Crystal, Space group, System, Theory, Remark, Result, measured
Sr₄SbSe₂Cl, I4/mmm, -, r2SCAN+rVV10, -, computed lowest direct energy gap with spin–orbit effects 1.21 eV, -
o-hafnia, Pca2₁, "nitrogen substitutional on oxygen, site 4a at 0.13 0.43 0.36", r2SCAN with HSE06 band edges, further charges may be stable, "ZPL of the conduction-band-to-defect transition (initial charge state 0) 3.78 eV; relaxation energy for electron capture in charge state 0 1.27 eV; mean phonon energy Eph for capture of an electron by the 0 charge state 50 meV; S (Huang–Rhys, lower bound) for e⁻ capture at q = 0 25.1; PL band maximum ħω_max for radiative capture of a CBM electron in charge state 0 2.52 eV", -
InCuSb, F4̄3m, -, hybrid DFT (HSE06), doubtful, DOS near EF (about ±0.2 eV) 0.400 states/eV per atom; average band velocity magnitude at EF 10.03 10⁵ m/s, -
rhombohedral bismuth telluride, R3̄m, -, rev-vdW-DF2, -, formation energy -0.22 eV/atom, formation enthalpy = -77.4 kJ/mol (298 K)